DFT results

Ba2V2O7 (space group P-1) by r2SCAN -> second-order elastic constant C44 22.0 GPa, second-order elastic constant C55 17.5 GPa, second-order elastic constant C66 10.5 GPa, second-order elastic constant C14 5.8 GPa, second-order elastic constant C15 -3.1 GPa, second-order elastic constant C16 -0.8 GPa
SrCaPtAl (space group R3m) by AM05 -> atomic volume 31 Å³/atom